Computed values

N2O4 (P-1)
functional: r²SCAN+rVV10 shifted to the HSE06 gap
RI (long-wavelength limit): 1.78
optical permittivity ε_opt: 3.17
589 nm refractive index: 1.83
zero-frequency electronic birefringence Δn(0): 0.695
refractive-index anisotropy at 589 nm: 0.741
Abbe number Vd: 22

monoclinic Au7Ag5 (C2/m, monoclinic), indium-for-silver substitution (InAg) (next to 5 Ag and 7 Au), 1 out of 15
functional: TM
remark: doubtful
electronic density of states near the Fermi level (within about 0.4 eV): 0.248 states/eV per atom

orthorhombic FeOCl (Pmmn, orthorhombic), evaluated at temperature T = 600 K
functional: r²SCAN+U+rVV10
median group velocity of heat-carrying phonons along the direction of lowest thermal conductivity: 1.8 km/s
median lifetime of the phonons responsible for heat conduction along the hardest heat-flow direction: 30 ps

tetragonal MgIn2Te4 (I-4, tetragonal)
functional: r²SCAN+rVV10 and r²SCAN
averaged LO-phonon energy ELO: 22 meV

trigonal Na2Mn3SiO6 (P31m, trigonal)
functional: HSE
ΔEf: -2.17 eV per atom

tetragonal RhCu2Zn5 (I4/mmm, tetragonal)
functional: r²SCAN
lightness (L*): 80
CIE a*: 13
CIE 1976 b* coordinate: 10
colour coordinate C* (CIELAB): 16

orthorhombic Li8SnSiO8 (Amm2, orthorhombic)
functional: MACE-MPA-0 (machine-learned potential)
Hill shear modulus: 46.67 GPa
VRH Young's modulus: 117.8 GPa
isotropic Poisson ratio (VRH): 0.262
longitudinal wave speed cL in a polycrystal: 6.992 km/s
polycrystalline transverse sound velocity: 3.970 km/s
θD from the mean sound velocity: 604.1 K

monoclinic K3Mg2SbO6 (C2/m, monoclinic)
functional: r²SCAN shifted to the HSE06 gap
direct-transition absorption onset at α = 1 × 10⁴ cm⁻¹: 5.25 eV
calculated energy difference ΔE (absorption onset minus band gap): 0.23 eV
direct-transition absorption onset at α = 10 × 10⁴ cm⁻¹: 5.72 eV
direct absorption coefficient at 589 nm: 0.00 per μm
ideal solar conversion efficiency of a 0.5 micron thick PV cell without phonon-assisted absorption: 0.0 %

Ca2Pt4GeSi3 (P-4m2)
functional: r²SCAN
occupation n_3p per Si atom: 3.0
occupied Si 3p band center relative to the Fermi level: -4.10 eV

rhombohedral Th2Zn17 (R-3m, rhombohedral)
functional: r²SCAN
imaginary part of the interband dielectric function at 0.5 eV: 60
imaginary part of the interband dielectric function at 0.75 eV: 51
imaginary part of the interband dielectric function at 1 eV: 47
imaginary part of the interband dielectric function at 1.25 eV: 46
imaginary part of the interband dielectric function at 1.5 eV: 49
imaginary part of the interband dielectric function at 2 eV: 38

tetragonal HfRh4In2Si (P4/mmm, tetragonal), (001) in-plane biaxial strain of +2%
functional: r²SCAN
unit-cell edge length a: 4.363 Å
c-axis lattice parameter: 6.655 Å
ρ_calc: 11.11 g cm⁻³
average nearest-neighbor distance: 2.706 Å
minimum first-shell distance around Hf: 2.823 Å
longest Hf–neighbour distance in the first coordination sphere: 3.085 Å

Au2Zn2Al (Cmc21)
functional: r²SCAN
lightness (L*): 83
CIE a*: 2
CIE 1976 b* coordinate: -1
colour coordinate C* (CIELAB): 2

orthorhombic ScCrB4 (Pbam, orthorhombic)
functional: r²SCAN
C11: 532 GPa
C12: 110 GPa
C13: 64.0 GPa
C22: 525 GPa
C23: 70.9 GPa
C33: 429 GPa

KAsF6 (R-3), (10-11) surface, ending in half a plane of K over F
functional: r²SCAN
vertical relaxation of surface potassium (negative towards the centre of the slab): -0.48 Å

orthorhombic Sc2ZrCo (Cmcm, orthorhombic)
functional: r²SCAN
real permittivity ε′ at 633 nm: 2.8
imaginary dielectric function ε2(633 nm): 20

orthorhombic Li5NBr2 (Immm, orthorhombic), electrons in the conduction band
functional: r²SCAN with spin–orbit coupling
Seebeck coefficient at 300 K and a carrier concentration of 1e+18 cm⁻³: -368 μV K⁻¹
Seebeck coefficient at 300 K and a carrier concentration of 1e+19 cm⁻³: -181 μV K⁻¹
Seebeck coefficient at 300 K and a carrier concentration of 1e+20 cm⁻³: -53 μV K⁻¹

FrNa2NbO4 (I-42m)
functional: HSE
calculated minimum direct band gap: 5.01 eV
calculated band gap including spin-orbit coupling: 4.77 eV
calculated lowest direct energy gap with spin–orbit effects: 4.77 eV

Sc5Ir2In4 (Pbam)
functional: r²SCAN
mean Sc Bader volume: 11.9 Å³
mean Ir Bader volume: 26.7 Å³
mean In Bader volume: 28.1 Å³

tetragonal Y3MgNi2 (P4/mmm, tetragonal)
functional: r²SCAN
unscreened intraband plasma energy: 4.63 eV
lowest bare plasma energy over all polarisations: 4.39 eV
lowest plasmon energy: 12.01 eV
Q_LSP (−ε′/ε″) at 633 nm: 0.09
solar absorptance at zero transmittance: 42 %
visible light transmittance of a 10 nm film: 35 %

Co2CrO5 (C2/c)
functional: r²SCAN+U
dE_g/dP: -1.3 meV/GPa
calculated hydrostatic deformation potential of the gap (dE_g/dlnV): 0.28 eV
calculated derivative of the smallest direct gap with respect to ln V: 0.28 eV
d(log moment)/d(log volume): 3.20
modulus of hydrostatic compression: 211 GPa

tetragonal BeCaO2 (I-42d, tetragonal), (001) in-plane biaxial strain of +1.5%
functional: revTPSS
median optical transition energy E_med: 9.179 eV
elastic strain energy: 3.606 meV/atom
average in-plane normal stress (+ tensile, − compressive): 3.944 GPa

monoclinic Ge(TeO3)2 (P21/c, monoclinic)
functional: r²SCAN
ρ_calc: 5.10 g cm⁻³
energy above the convex hull of competing phases: -13 meV/atom
atomisation energy per atom: 4.14 eV per atom

Li2FeV(PO4)2F2 (P-1)
functional: r²SCAN+U
occupation n_3d per Fe atom: 5.6
occupied Fe 3d band center relative to the valence band maximum: -7.09 eV
occupation n_3d per V atom: 3.0
occupied V 3d band center relative to the valence band maximum: -2.27 eV
occupation n_3p per P atom: 1.0
occupied P 3p band center relative to the valence band maximum: -6.42 eV

orthorhombic MgPt3O6 (Cmmm, orthorhombic)
functional: r²SCAN
isotropic average of the electronic dielectric tensor: 10.27